DFT results

Within r²SCAN, Sc₄C₂BiS in P6̄m2 is found to have an energy above the ground-state hull of 0.0 meV/atom, an energy of cohesion of 5.74 eV atom⁻¹, an electronic DOS g(EF) of 0.21 per eV per atom, a band value of the electronic specific heat coefficient of 3.92 mJ/(mol K²), a crystal density of 5.41 g/cm3 and a formation enthalpy with spin-orbit coupling of -1.162 eV atom⁻¹.

Ag₃Ge in Pm3̄m was studied in LDA, where its lowest optical phonon frequency at Γ (imaginary shown as negative) equals 89.55 1/cm, its mean linear expansion coefficient α at 300 K equals 19.12 ppm/K, its Grüneisen parameter at 300 K equals 2.817, its isobaric heat capacity at 300 K equals 103.04 J/(mol K) and its S_298.15 equals 177.04 J/(mol K).

Ni₃In co-doped with Pt (2 of 18 Ni sites) and Sn (2 of 6 In sites) was studied in r²SCAN, where its volume change on formation from the elements equals -12.6 %, its enthalpy of formation from the elements equals -0.142 eV/atom and its energy relative to competing phases equals 0.065 eV/atom.

Ti2VGe2 in P4/mbm was studied in PBEsol+DMFT, where its γel equals 8.300 mJ/(mol K²).

BiY₂As in R3̄m was studied in r2SCAN+rVV10, where its energy above the ground-state hull equals 30 meV/atom, its energy of cohesion equals 5.03 eV atom⁻¹, its electronic DOS g(EF) equals 0.13 per eV per atom, its band value of the electronic specific heat coefficient equals 1.24 mJ/(mol K²), its crystal density equals 6.95 g/cm3 and its formation enthalpy with spin-orbit coupling equals -1.453 eV atom⁻¹.

GaBe₂CuTe₄ in I4̄2m was studied in r2SCAN+rVV10, where its lattice vibrational entropy at 50 K equals 35.2 J/(mol K), its lattice vibrational entropy at 100 K equals 97.6 J/(mol K), its lattice vibrational entropy at 200 K equals 194.4 J/(mol K), its lattice vibrational entropy at 298 K equals 263.2 J/(mol K), its lattice vibrational entropy at 600 K equals 394.4 J/(mol K) and its lattice vibrational entropy at 1000 K equals 494.4 J/(mol K).

Within r²SCAN, PaCa₂H₈ in Immm is found to have an energy above the ground-state hull of 0.0 meV/atom, an energy of cohesion of 3.22 eV atom⁻¹, an electronic DOS g(EF) of 0.14 per eV per atom, a band value of the electronic specific heat coefficient of 3.7 mJ/(mol K²), a crystal density of 4.73 g/cm3 and a formation enthalpy with spin-orbit coupling of -0.563 eV atom⁻¹.

In₄IrCo in I422 was studied in PBEsol+DMFT, where its γel equals 11.790 mJ/(mol K²).

Within r²SCAN, GaZnAg₆Sr₂ in C2/m is found to have an energy above the ground-state hull of 101 meV/atom, an energy of cohesion of 2.67 eV atom⁻¹, an electronic DOS g(EF) of 0.41 per eV per atom, a band value of the electronic specific heat coefficient of 9.7 mJ/(mol K²) and a crystal density of 6.73 g/cm3.

Cd₂Ni₃Cu₃ in Pmmm was studied in PBEsol+DMFT, where its γel equals 11.744 mJ/(mol K²).

V₂Nb₄Si₃C₃ in C2/c was studied in r²SCAN, where its energy above the ground-state hull equals 68 meV/atom, its energy of cohesion equals 6.59 eV atom⁻¹, its electronic DOS g(EF) equals 0.45 per eV per atom, its band value of the electronic specific heat coefficient equals 12.8 mJ/(mol K²) and its crystal density equals 6.34 g/cm3.

In experiments on unstrained NbS2 (2H, P63/mmc), the Sommerfeld coefficient is 18 mJ/(mol K²) (approximate value). 2H-niobium(IV) sulfide (NbS2) ([11̄00], [0001] shear strain component = +6.75%) was studied in PBEsol+DMFT, where its γel equals 7.809 mJ/(mol K²).